DFT results

rVV10 gives an isolated sheet of HfTi2VSe8 (No. 10) (layer count 2) a cleavage energy of 0.5 J/m2.

r²SCAN gives Li2SrNbF8 (No. 82) a site moments (Nb) of 0.56 μB.

r2SCAN+D4 predicts that nitrogen (N) (No. 20) (at p = 0.5 GPa) has a median energy of the optical transitions of 12.10 eV.

r²SCAN predicts that YAg2IO6 (No. 148) has a mean Bader charge (Ag) of 0.68 e, a mean Bader charge (Y) of 2.31 e, a mean Bader charge (I) of 3.69 e and a mean Bader charge (O) of -1.23 e.

r²SCAN gives LaAu(CO3)2 (No. 15) an electrons per atom (filled shells, La 5d) of 1.0, a band centre from the valence band top (filled shells, La 5d) of -4.45 eV, an electrons per atom (filled shells, La 4f) of 0.2, a band centre from the valence band top (filled shells, La 4f) of -2.97 eV, an electrons per atom (filled shells, Au 5d) of 9.5 and a band centre from the valence band top (filled shells, Au 5d) of -1.16 eV.

Boltzmann equation in r2SCAN predicts that ZnGa2GeN4 (No. 31) (temperature: 300, grain: 20) has a mean lattice thermal conductivity at 300 K by the Boltzmann equation in r2SCAN of 91.38 W/(m K), a lattice thermal conductivity in its worst direction at 300 K by the Boltzmann equation in r2SCAN of 89.28 W/(m K), a ratio of the best direction's lattice thermal conductivity to the worst's at 300 K by the Boltzmann equation in r2SCAN of 1.07, a mean width of the phonons, as a share of their frequency, at 300 K by the Boltzmann equation in r2SCAN of 0.44 %, a share of the lattice thermal conductivity that is tunnelling between modes at 300 K by the Boltzmann equation in r2SCAN of 0.25 % and a mean lattice thermal conductivity in r2SCAN at 300 K in grains of 20 nm of 9.6 W/(m K).

r2SCAN+rVV10 predicts that AuPClF3 (No. 62) has an elastic constant (C44) of 7.7 GPa, an elastic constant (C55) of 6.9 GPa and an elastic constant (C66) of 9.6 GPa.

r²SCAN predicts that V2P (P-62m) has a permittivity at 633 nm (ε1) of -7.4 and a permittivity at 633 nm (ε2) of 26.

HSE06 gives a pyrite-type GeN2(100) slab (N termination above Ge, from the bulk band edges) a surface electron affinity of 2.2 eV.

r2SCAN+U predicts that K3NpMo2O10 (No. 2) has a volume of 18 Å³/atom.

HSE06 gives Ca3Cu12PdO16 (No. 42) a volume of 11 Å³/atom.

r2SCAN+rVV10 gives thiophosphoryl fluoride (PSF3) (No. 14) an energy above hull of 6 meV/atom, a cohesive energy of 3.98 eV/atom and a density of 2.20 g/cm³.

r2SCAN+rVV10 gives yttrium hafnium titanium oxide glass (Hf/(Y+Hf+Ti) = 0.34, Ti/(Y+Hf+Ti) = 0.12) (remark: a learned potential made the glass) a harmonic heat capacity (100 K) of 0.156 J/(g K), a harmonic heat capacity (150 K) of 0.237 J/(g K), a harmonic heat capacity (200 K) of 0.298 J/(g K), a harmonic heat capacity (250 K) of 0.342 J/(g K), a harmonic heat capacity (300 K) of 0.373 J/(g K) and a harmonic heat capacity (400 K) of 0.412 J/(g K).

r2SCAN shifted to the HSE06 gap predicts that SrIrF6 (No. 2) has a computed onset above band gap of 0.10 eV, an onset of direct absorption at 10 per μm of 5.18 eV, a direct absorption at 589 nm of 0.00 per μm and an efficiency of an ideal solar cell 0.5 μm thick by direct absorption of 5.2 %.

r²SCAN predicts that Li2Mn3PuS6 (No. 12) has a distance to the next valence band of its spin of 0.02 eV.

r²SCAN gives MgZrIrIn (F-43m) (at 300 K) a frequency below which heat is carried (50%) of 60 cm-1 and a frequency below which heat is carried (90%) of 122 cm-1.

r2SCAN+U+rVV10 gives Tl2VHCl6 (No. 14) a mean spins with what they induce (V) of 2 μB.

r²SCAN gives Ta2MoZn (No. 123) a unscreened plasma energy of free electrons of 3.61 eV, a lowest plasmon of 21.38 eV, a sunlight absorbed by an opaque piece of 42 %, a daylight through a 10 nm film of 18 %, a width of hyperbolic range of 0.00 eV and a mean interband ε2 from 800 to 2500 nm of 37.

r²SCAN predicts that Chevrel-phase YMo6S8 (R-3) has a bulk modulus of 95 GPa.

r²SCAN predicts that an IrVO5(001) slab (No. 15) (a half layer of O termination above O and VO) has a work function of 8.2 eV.

HSE06 gives a vacancy of Ge next to interstitial H in alpha-quartz GeO2 (P3121) (remark: v_Ge–H_i(+1) can rearrange into a lower defect; v_Ge–H_i can rearrange into a lower defect) a net spin moment (charge +1) of 0 μB.

HSE06 gives cubic CaVO3 (Pm-3m) a magnetic moment of 0.2 μB/atom.

r²SCAN predicts that monoclinic hafnium oxide (No. 14) has a lattice thermal conductivity in its best direction at 300 K by the Boltzmann equation in r2SCAN of 13.86 W/(m K) and a rise in the lattice thermal conductivity in r2SCAN at 300 K with one isotope of each element of 0.37 %.

r²SCAN predicts that BiIrO4 (No. 15) has an elastic constant (C11) of 271 GPa, an elastic constant (C12) of 80.3 GPa, an elastic constant (C13) of 46.0 GPa, an elastic constant (C22) of 206 GPa, an elastic constant (C23) of 98.6 GPa and an elastic constant (C33) of 155 GPa.

r2SCAN+rVV10 predicts that Sr2P (No. 166) has a unscreened plasma energy of free electrons of 1.58 eV, a least unscreened plasma energy over polarisations of 1.34 eV, a lowest plasmon of 9.89 eV, a sunlight absorbed by an opaque piece of 76 %, a daylight through a 10 nm film of 59 % and a width of hyperbolic range of 0.00 eV.

r²SCAN gives YPtAl3 (No. 107) a states at the Fermi level per eV per atom of its element (Y 4d) of 0.74, a states at the Fermi level per eV per atom of its element (Pt 5d) of 0.18 and a states at the Fermi level per eV per atom of its element (Al 3p) of 0.28.

r2SCAN+rVV10 predicts that 2H-MoSe2 (P63/mmc) (at 600 K) has a median free path (heat carriers) of 57 nm, a median speed (heat carriers) of 2.9 km/s and a median lifetime (heat carriers) of 14 ps.

r2SCAN+rVV10 predicts that BePo (P63mc) has an electron effective mass of 0.34 m_e.

r²SCAN predicts that RhPtCu6 (P4/mmm) has a unscreened plasma energy of free electrons of 5.65 eV, a plasmonic quality −ε1/ε2 at 633 nm of 0.52, a sunlight absorbed by an opaque piece of 32 %, a daylight through a 10 nm film of 25 %, a width of hyperbolic range of 0.00 eV and a mean interband ε2 from 800 to 2500 nm of 33.

r²SCAN gives ordered Mg0.625Zn0.375 (No. 140) an interband ε2 (3 eV) of 4.2 and an interband ε2 (5 eV) of 1.1.

r²SCAN predicts that La2Y9Sc (No. 123) has an electrons per atom (filled shells, La 5d) of 2.6, a band centre from the Fermi level (filled shells, La 5d) of -1.08 eV, an electrons per atom (filled shells, La 4f) of 0.1, a band centre from the Fermi level (filled shells, La 4f) of -0.62 eV, an electrons per atom (filled shells, Y 4d) of 2.0 and a band centre from the Fermi level (filled shells, Y 4d) of -0.93 eV.

r2SCAN+U predicts that chromium(II) fluoride (CrF2) (No. 14) has an electron density of states mass of 3.3 m_e, an effective density of conduction states at 300 K of 1.5e+20 per cm³, a distance to the next conduction band of its spin of 0.55 eV, a distance to the conduction bottom of the other spin of 0.65 eV, a hole mass of 6.4 m_e and a hole density of states mass of 8.0 m_e.